{"formula": "Ir7Rh2", "sg": "P-31m", "xc": "PBEsol+DMFT", "coefficient of the T-linear term in the electronic heat capacity [mJ/(mol K²)]": 22.527}